First-principles data

TaNbCSe2, sheet, 2L, parallel orientation, Se eclipsing Se | rev-vdW-DF2 | interlayer binding energy of the bilayer 0.278 J/m2
RuIn3 (P42/mnm), +1% biaxial strain in the (110) plane | DFT-PBEsol (remark: without LO-TO splitting) | ω_max(Γ) 252 cm-1
Y2MoTe3O12 (Pnma), (100) surface | r2SCAN+rVV10 | surface ionization energy 6.96 eV
(010) CaCu2O4 surface (Pmna, orthorhombic), terminated by a half layer of O over Cu | DFT-r2SCAN | surface energy per unit area 0.79 J/m2
Mo2VReTe8 (Imm2, orthorhombic), biaxially strained by +1% in the (010) plane | PBEsol+DMFT | long-time d-shell moment in the paramagnet (maximum over sites) 0.098 Bohr magnetons | maximum short-time (τ = 0) d-shell moment 1.926 Bohr magnetons
La2Y2CSb2 (I4/mmm, tetragonal) | r2SCAN+rVV10 | bulk modulus −V(∂P/∂V) 70.3 GPa
FeRhO4 (P2_1/c, monoclinic) | r2SCAN+U | D(EF) 0.28 per eV per atom
hexagonal diamond Si, biaxially strained by +1.5% in the (0001) plane, cell otherwise fixed | DFT-r2SCAN | lowest zone-center optical phonon frequency (negative if imaginary) 112.1 cm-1